Within r2SCAN, NbSc₂MgN₄ in P2/m, monoclinic is found to have a unit cell volume of 86.56 Å³, a number of atoms in the cell of 8 and a volume per atom of 10.82 Å³.
Within r2SCAN, TiGe in F-43m is found to have a unit cell volume (Z = 4) of 197.7 Å³ and a volume per atom of 24.71 Å³.
ZrRa₂Se₄ in Pnma, orthorhombic was studied in r2SCAN+rVV10, where its cell volume V (28 atoms) equals 961.2 Å³.
Within SevenNet-0 (machine-learned potential), Ni₃SrGe₂ in P6₃/mmc, hexagonal is found to have a volume of the conventional unit cell of 203.3 Å³ and a number of formula units Z of 2.
Within r2SCAN, SnZnBaSe₄ in P4/nbm, tetragonal is found to have a unit cell volume (Z = 2) of 424.6 Å³.
cadmium aluminum selenide (CdAl₂Se₄) in I4̄2m, tetragonal was studied in HSE06+D3, where its volume of the conventional unit cell (14 atoms) equals 341.5 Å³ and its volume per atom equals 24.39 Å³.
Ca3In3Sn2VO14 in P321 was studied in r2SCAN, where its unit cell volume equals 328.0 Å³ and its number of formula units Z equals 1.
Al₃ScLa₂O₉ in Cmmm, orthorhombic was studied in MACE-MPA-0+D3(BJ) (machine-learned potential), where its cell volume (30 atoms) equals 311.8 Å³.
Cd₂ZnBeSeTe₃ in Amm2, orthorhombic was studied in HISS+SOC, where its unit cell volume (Z = 2) equals 451.7 Å³.
copper chromium thiophosphate (CuCrP₂S₆) in C2, monoclinic was studied in rev-vdW-DF2, where its volume of the unit cell equals 376.6 Å³, its number of atoms in the cell equals 20 and its volume per atom equals 18.83 Å³.
Y₂O₅ in P1, triclinic was studied in r2SCAN+rVV10, where its volume of the unit cell (7 atoms) equals 89.04 Å³.
Within r2SCAN, SnInAg in R3m, rhombohedral is found to have a unit cell volume (hexagonal axes) of 212.9 Å³, a number of atoms in the cell of 9 and a volume per atom of 23.65 Å³.
PtMn₂Zn₃₆HgTe₄₀ in Pm, monoclinic was studied in r2SCAN+rVV10, where its cell volume V (80 atoms) equals 2268 Å³ and its volume per atom equals 28.35 Å³.
Al₈P₂N₃Sb₃ in P3m1, trigonal was studied in MACE-MPA-0 (machine-learned potential), where its unit-cell volume equals 299.4 Å³ and its number of formula units Z equals 1.
Within SCAN, RbCs₃I₄ in Im3̄m, cubic is found to have a conventional cell volume of 757.0 Å³, a number of formula units Z of 2 and a volume per atom of 47.31 Å³.
W3Co2Al3 in P-62m was studied in HSE06, where its unit cell volume equals 113.0 Å³ and its number of atoms in the cell equals 8.
Pb₃Si₅ in Pmm2, orthorhombic was studied in PBEsol, where its volume of the unit cell equals 212.5 Å³, its number of formula units Z equals 1 and its volume per atom equals 26.56 Å³.
InSb2Se4Br in C2/m was studied in vdW-DF2, where its cell volume V equals 1023 Å³ and its number of atoms in the cell equals 32.
wurtzite aluminium nitride in P6₃mc, hexagonal was studied in r2SCAN, where its unit cell volume equals 41.84 Å³, its number of atoms in the cell equals 4 and its volume per atom equals 10.46 Å³.
Mo₂MnO₇ in R3̄, rhombohedral was studied in r2SCAN+U, where its unit cell volume (hexagonal axes, 30 atoms) equals 588.9 Å³.
Within r2SCAN+rVV10, InTe5 in Cm is found to have a cell volume of 376.0 Å³ and a number of atoms in the cell of 12.
Within PBE, W₆Ti in Fmmm, orthorhombic is found to have a volume of the conventional unit cell of 452.5 Å³ and a number of atoms in the cell of 28.
ZrGe2SiO8 in C2 was studied in PBEsol, where its volume of the conventional unit cell equals 406.0 Å³ and its number of atoms in the cell equals 24.
Within PBEsol, Fe₄Mn in R3̄m, rhombohedral is found to have a volume of the unit cell (hexagonal axes, 15 atoms) of 161.3 Å³ and a volume per atom of 10.75 Å³.